{"formula": "triclinic Ce2Rh2Ga", "sg": "P-1", "xc": "r²SCAN", "energy above hull (E_hull) [meV/atom]": 26, "E_coh [eV atom⁻¹]": 5.16, "N(E_F) [per eV per atom]": 1.05, "bare Sommerfeld coefficient [mJ/(mol K²)]": 12.40, "mass per unit volume [g/cm^3]": 9.02}